* NiGeTeO₆ (space group P4₂nm, no. 102): r2SCAN+U+rVV10 volume of the conventional unit cell (18 atoms) 183.2 Å³
* intermetallic Fe₄CoIr₇ (space group Cmmm, no. 65): PBEsol (remark: not the ground state) volume of the conventional unit cell 304.6 Å³, number of formula units Z 2
* Pb2O(SO4) (space group C2/m): r2SCAN+rVV10 volume of the conventional unit cell (Z = 4) 488.3 Å³
* B2 ZrRu (space group Pm-3m): r²SCAN volume of the conventional unit cell (2 atoms) 34.64 Å³